Simulation summary

Task: estimate the r²SCAN result for Al<sub>3</sub>Pd<sub>4</sub>Ge in No. 146.
Answer: unit cell volume (hexagonal axes, Z = 3) 349.7 Å³

Task: estimate the r²SCAN+U result for MnScF7 in P21.
Answer: unit cell volume 215.6 Å³, number of atoms in the cell 18 and volume per atom 11.98 Å³

Q: What does GGA-PBE give for BiAgCs<sub>2</sub>IBr<sub>5</sub> in No. 107?
A: The unit cell volume (Z = 2) is 790.9 Å³.

Task: estimate the mBEEF result for NiHfTi<sub>2</sub> in No. 123.
Answer: unit cell volume (4 atoms) 64.12 Å³ and volume per atom 16.03 Å³

Q: What does GGA-PBE give for WTaC<sub>2</sub> in No. 166?
A: The volume of the unit cell (hexagonal axes, 12 atoms) is 130.3 Å³.

Task: estimate the r²SCAN+D3(BJ) result for PbGeP<sub>2</sub> in No. 156.
Answer: conventional cell volume (Z = 1) 108.6 Å³

Q: What does BEEF-vdW give for Ge₂SSeTe₂ in P3m1?
A: The conventional cell volume is 161.4 Å³ and the number of formula units Z is 1.

Q: What does r²SCAN+rVV10 give for hafnium tetrachloride in No. 13?
A: The unit cell volume (Z = 2) is 268.3 Å³ and the volume per atom is 26.83 Å³.

Task: estimate the vdW-DF3-opt2 result for In<sub>2</sub>SrBa<sub>2</sub> in No. 164.
Answer: volume of the unit cell (5 atoms) 207.2 Å³

Q: What does AM05 give for tetragonal perovskite SZO?
A: The unit cell volume (Z = 4) is 276.9 Å³ and the volume per atom is 13.84 Å³.

Q: What does PET-OMat-S (machine-learned potential) give for sodium niobium oxide in No. 38?
A: The unit-cell volume is 131.0 Å³ and the number of atoms in the cell is 10.

Q: What does SevenNet-l3i5 (machine-learned potential) give for Bi<sub>2</sub>MgF<sub>8</sub> in No. 12?
A: The cell volume (Z = 2) is 322.1 Å³.

Task: estimate the GGA-PBEsol result for Cu<sub>2</sub>AuI<sub>3</sub> in No. 156.
Answer: conventional cell volume 337.5 Å³, number of formula units Z 2 and volume per atom 28.12 Å³

Task: estimate the PET-OMAD-S (machine-learned potential) result for scheelite-type BaMoO4 in I41/a.
Answer: unit cell volume 394.8 Å³ and number of atoms in the cell 24

Q: What does vdW-DF3-opt2 give for Na<sub>6</sub>Si<sub>3</sub>OS<sub>8</sub> in No. 14?
A: The conventional cell volume is 1548 Å³ and the number of formula units Z is 4.

Task: estimate the r²SCAN result for ordered Rb<sub>0.5</sub>Na<sub>0.5</sub>VO<sub>3</sub> in No. 81.
Answer: volume of the unit cell 423.2 Å³ and number of atoms in the cell 20